Computed values

We ran HSE06 + spin-orbit coupling on orthorhombic CuHg2InS4 in Pmn2_1, #31 and found that its intrinsic Seebeck coefficient at 600 K is -503 uV/K and its intrinsic Seebeck coefficient at 900 K is -330 uV/K.
We ran r²SCAN + spin-orbit coupling on monoclinic BaPt2S4 in P2_1/m, #11 (remark: The undoped crystal's own electrons and holes change the coefficient by 10 μV/K or more up to 10¹⁸ per cm³ at 900 K, and the second set's often at heavier doping and lower temperature too. Those values hang on the gap, and on giving electrons and holes the same relaxation time. r2SCAN usually makes a gap too narrow. HSE06 gives these bands a gap of 2.12 eV) and found that its S (undoped, highest-σ direction, 900 K) is -476 uV/K, its Seebeck coefficient S of the undoped material at 900 K along the axis of second-highest conductivity is -529 uV/K and its thermoelectric power of the undoped crystal along its least conducting principal axis at 900 K is 106 uV/K.
We ran r²SCAN + spin-orbit coupling on orthorhombic Cd2ZnSe3 in Imm2, #44 and found that its intrinsic Seebeck coefficient at 600 K is -720 uV/K and its intrinsic Seebeck coefficient at 900 K is -471 uV/K.
We ran HSE06 + spin-orbit coupling on monoclinic HgCd2S3 in Cc, #9 and found that its intrinsic Seebeck coefficient at 900 K is -530 uV/K.
We ran r²SCAN + spin-orbit coupling on Cu4TiSe4 in I-42m (remark: The undoped crystal's own electrons and holes change the coefficient by 10 μV/K or more up to 10¹⁸ per cm³ at 900 K, and the second set's often at heavier doping and lower temperature too. Those values hang on the gap, and on giving electrons and holes the same relaxation time. r2SCAN usually makes a gap too narrow. HSE06 gives these bands a gap of 2.05 eV) and found that its intrinsic Seebeck coefficient at 900 K is 26 uV/K.
We ran r²SCAN + spin-orbit coupling on 3R-molybdenum(IV) selenide (remark: The undoped crystal's own electrons and holes change the coefficient by 10 μV/K or more up to 10¹⁸ per cm³ at 900 K, and the second set's often at heavier doping and lower temperature too. Those values hang on the gap, and on giving electrons and holes the same relaxation time. r2SCAN usually makes a gap too narrow. HSE06 gives these bands a gap of 1.37 eV) and found that its S_a (undoped, 600 K) is -102 uV/K, its S_a (undoped, 900 K) is -36 uV/K, its intrinsic Seebeck coefficient along the c axis at 600 K is -294 uV/K and its intrinsic Seebeck coefficient along the c axis at 900 K is -194 uV/K.
We ran r²SCAN + spin-orbit coupling on WO3 in Pm-3m (remark: The undoped crystal's own electrons and holes change the coefficient by 10 μV/K or more up to 10¹⁸ per cm³ at 600 K and up to 10²⁰ at 900 K, and the second set's often at heavier doping and lower temperature too. Those values, of which some even have their sign reversed, hang on the gap, and on giving electrons and holes the same relaxation time. r2SCAN usually makes a gap too narrow. HSE06 gives these bands a gap of 1.51 eV) and found that its intrinsic Seebeck coefficient at 600 K is -480 uV/K and its intrinsic Seebeck coefficient at 900 K is -354 uV/K.
We ran r²SCAN + spin-orbit coupling on trigonal AgAsTeO6 in P-31c, #163 (remark: The undoped crystal's own electrons and holes change the coefficient by 10 μV/K or more up to 10¹⁸ per cm³ at 600 K and up to 10¹⁹ at 900 K, and the second set's often at heavier doping and lower temperature too. Those values, of which some even have their sign reversed, hang on the gap, and on giving electrons and holes the same relaxation time. r2SCAN usually makes a gap too narrow. HSE06 gives these bands a gap of 2.06 eV) and found that its S_a (undoped, 600 K) is -514 uV/K, its S_a (undoped, 900 K) is -362 uV/K, its intrinsic Seebeck coefficient along the c axis at 600 K is -255 uV/K and its intrinsic Seebeck coefficient along the c axis at 900 K is -194 uV/K.
When tetragonal Pt5AlP in P4/mmm, #123 is calculated with HSE06 + spin-orbit coupling, the intrinsic Seebeck coefficient at room temperature is 0 uV/K, the intrinsic Seebeck coefficient at 600 K is 1 uV/K and the intrinsic Seebeck coefficient at 900 K is 1 uV/K.
We ran r²SCAN + spin-orbit coupling on trigonal Bi2Sn2Te5 in P-3m1, #164 (remark: The undoped crystal's own electrons and holes change the coefficient by 10 μV/K or more up to 10¹⁹ per cm³ at 300 K, up to 10²⁰ at 600 K and up to 10²⁰ at 900 K, and the second set's often at heavier doping and lower temperature too. Those values hang on the overlap, and on giving electrons and holes the same relaxation time. r2SCAN can close a real gap. HSE06 gives these bands no gap) and found that its S_a (undoped, 300 K) is 103 uV/K, its S_a (undoped, 600 K) is 81 uV/K, its S_a (undoped, 900 K) is 65 uV/K, its intrinsic Seebeck coefficient along the c axis at room temperature is 255 uV/K, its intrinsic Seebeck coefficient along the c axis at 600 K is 263 uV/K and its intrinsic Seebeck coefficient along the c axis at 900 K is 226 uV/K.
We ran r²SCAN + spin-orbit coupling on orthorhombic SnSiP3 in Pnma, #62 (remark: The undoped crystal's own electrons and holes change the coefficient by 10 μV/K or more up to 10²¹ per cm³ at 300 K, up to 10²¹ at 600 K and up to 10²¹ at 900 K, and the second set's often at heavier doping and lower temperature too. Those values, of which some even have their sign reversed, hang on the overlap, and on giving electrons and holes the same relaxation time. r2SCAN can close a real gap. HSE06 gives these bands no gap) and found that its intrinsic Seebeck coefficient along the c axis at room temperature is -6 uV/K, its intrinsic Seebeck coefficient along the c axis at 600 K is -13 uV/K and its intrinsic Seebeck coefficient along the c axis at 900 K is -17 uV/K.
We ran r²SCAN + spin-orbit coupling on δ-Y2S3 in P21/m and found that its intrinsic Seebeck coefficient at 900 K is -342 uV/K.
We ran r²SCAN + spin-orbit coupling on orthorhombic Cu2ZnSiTe2Se2 in Fmm2, #42 (remark: The undoped crystal's own electrons and holes change the coefficient by 10 μV/K or more up to 10¹⁹ per cm³ at 600 K and up to 10¹⁹ at 900 K, and the second set's often at heavier doping and lower temperature too. Those values, of which some even have their sign reversed, hang on the gap, and on giving electrons and holes the same relaxation time. r2SCAN usually makes a gap too narrow. HSE06 gives these bands a gap of 0.85 eV) and found that its intrinsic Seebeck coefficient at room temperature is -90 uV/K, its intrinsic Seebeck coefficient at 600 K is -81 uV/K and its intrinsic Seebeck coefficient at 900 K is -75 uV/K.
When hexagonal Sr3Co(CN)3 in P6_3/m, #176 is calculated with r²SCAN + spin-orbit coupling (remark: The undoped crystal's own electrons and holes change the coefficient by 10 μV/K or more up to 10¹⁸ per cm³ at 900 K, and the second set's often at heavier doping and lower temperature too. Those values hang on the gap, and on giving electrons and holes the same relaxation time. r2SCAN usually makes a gap too narrow. HSE06 gives these bands a gap of 1.68 eV), the intrinsic Seebeck coefficient at 900 K is -459 uV/K.
When monoclinic In3SbS6 in P2_1/m, #11 is calculated with r²SCAN + spin-orbit coupling, the intrinsic Seebeck coefficient at 900 K is -612 uV/K.
We ran HSE06 + spin-orbit coupling on Heusler Ru2TiSn in Fm-3m, #225 and found that its intrinsic Seebeck coefficient at 600 K is 369 uV/K and its intrinsic Seebeck coefficient at 900 K is 255 uV/K.